{"compound": "Ag5Zn", "space_group": "P-62m", "method": "r2SCAN", "stiffness coefficient c11 [GPa]": 144, "stiffness coefficient c12 [GPa]": 93.5, "stiffness coefficient c13 [GPa]": 72.7, "stiffness coefficient c33 [GPa]": 170, "stiffness coefficient c44 [GPa]": 21.6}
{"compound": "AlF3", "space_group": "Cmmm", "method": "r2SCAN", "stiffness coefficient c44 [GPa]": 55.0, "stiffness coefficient c55 [GPa]": 29.9, "stiffness coefficient c66 [GPa]": 35.0}
{"compound": "MgNi₂O₄", "space_group": "#8", "method": "r2SCAN+U", "stiffness coefficient c44 [GPa]": 52.8, "stiffness coefficient c55 [GPa]": 60.3, "stiffness coefficient c66 [GPa]": 77.0, "stiffness coefficient c15 [GPa]": -25.3, "stiffness coefficient c25 [GPa]": 30.6, "stiffness coefficient c35 [GPa]": 4.4}
{"compound": "LaRu₂GeSi", "space_group": "#107", "method": "r2SCAN", "stiffness coefficient c11 [GPa]": 241, "stiffness coefficient c12 [GPa]": 115, "stiffness coefficient c13 [GPa]": 71.9, "stiffness coefficient c33 [GPa]": 163, "stiffness coefficient c44 [GPa]": 69.4, "stiffness coefficient c66 [GPa]": 105}
{"compound": "AgCrP2Se6", "space_group": "C2", "method": "r2SCAN+rVV10", "stiffness coefficient c46 [GPa]": -0.6}
{"compound": "LaY₂Sn", "space_group": "#63", "method": "r2SCAN", "stiffness coefficient c11 [GPa]": 65.1, "stiffness coefficient c12 [GPa]": 33.8, "stiffness coefficient c13 [GPa]": 37.6, "stiffness coefficient c22 [GPa]": 99.4, "stiffness coefficient c23 [GPa]": 33.6, "stiffness coefficient c33 [GPa]": 70.0}
{"compound": "Zn₂TeS", "space_group": "#8", "method": "r2SCAN", "stiffness coefficient c44 [GPa]": 35.9, "stiffness coefficient c55 [GPa]": 31.2, "stiffness coefficient c66 [GPa]": 23.1, "stiffness coefficient c15 [GPa]": 2.9, "stiffness coefficient c25 [GPa]": 8.2, "stiffness coefficient c35 [GPa]": -12.8}
{"compound": "K2SO4", "space_group": "Pnma", "method": "r2SCAN", "stiffness coefficient c44 [GPa]": 14.0, "stiffness coefficient c55 [GPa]": 21.0, "stiffness coefficient c66 [GPa]": 20.6}
{"compound": "BaAuSeF", "space_group": "#67", "method": "r2SCAN", "stiffness coefficient c11 [GPa]": 74.1, "stiffness coefficient c12 [GPa]": 31.7, "stiffness coefficient c13 [GPa]": 33.4, "stiffness coefficient c22 [GPa]": 71.8, "stiffness coefficient c23 [GPa]": 51.9, "stiffness coefficient c33 [GPa]": 67.2}
{"compound": "BiAlIrO₆", "space_group": "#163", "method": "r2SCAN", "stiffness coefficient c11 [GPa]": 280, "stiffness coefficient c12 [GPa]": 115, "stiffness coefficient c13 [GPa]": 91.2, "stiffness coefficient c33 [GPa]": 159, "stiffness coefficient c44 [GPa]": 80.2, "stiffness coefficient c15 [GPa]": 23.3}
{"compound": "Zn3TeO6", "space_group": "R-3", "method": "r2SCAN", "stiffness coefficient c11 [GPa]": 214, "stiffness coefficient c12 [GPa]": 122, "stiffness coefficient c13 [GPa]": 97.6, "stiffness coefficient c33 [GPa]": 186, "stiffness coefficient c44 [GPa]": 60.1, "stiffness coefficient c14 [GPa]": -13.7}
{"compound": "Y3PdPt2InSn2", "space_group": "Amm2", "method": "r2SCAN", "stiffness coefficient c11 [GPa]": 127, "stiffness coefficient c12 [GPa]": 95.4, "stiffness coefficient c13 [GPa]": 93.9, "stiffness coefficient c22 [GPa]": 178, "stiffness coefficient c23 [GPa]": 65.6, "stiffness coefficient c33 [GPa]": 184}
{"compound": "C22H24N2O8", "space_group": "P-1", "method": "r2SCAN+rVV10", "stiffness coefficient c45 [GPa]": 2.1, "stiffness coefficient c46 [GPa]": 3.6, "stiffness coefficient c56 [GPa]": 0.1}
{"compound": "Ag2GeO3", "space_group": "P212121", "method": "r2SCAN", "stiffness coefficient c44 [GPa]": 21.6, "stiffness coefficient c55 [GPa]": 20.1, "stiffness coefficient c66 [GPa]": 23.6}
{"compound": "Y₂CuGa", "space_group": "#11", "method": "r2SCAN", "stiffness coefficient c11 [GPa]": 106, "stiffness coefficient c12 [GPa]": 53.2, "stiffness coefficient c13 [GPa]": 40.1, "stiffness coefficient c22 [GPa]": 113, "stiffness coefficient c23 [GPa]": 59.4, "stiffness coefficient c33 [GPa]": 97.1}
{"compound": "BaSr₂Si₃O₉", "space_group": "#2", "method": "r2SCAN", "stiffness coefficient c11 [GPa]": 138, "stiffness coefficient c12 [GPa]": 46.2, "stiffness coefficient c13 [GPa]": 37.0, "stiffness coefficient c22 [GPa]": 140, "stiffness coefficient c23 [GPa]": 39.8, "stiffness coefficient c33 [GPa]": 158}